BaZrO3(100) deposited on Ru(10-10) by r2SCAN+rVV10 (remark: this method missed its lab check) -> clamped-ion relative permittivity of the film in the thickness direction 4.52
SiO2(110) (I-42d) deposited on Ru(10-11) by r2SCAN+rVV10 (remark: this method missed its lab check) -> clamped-ion relative permittivity of the film in the thickness direction 2.20
MgO(100) deposited on RuO2(100) by r2SCAN+rVV10 (remark: this method missed its lab check) -> clamped-ion relative permittivity of the film in the thickness direction 3.02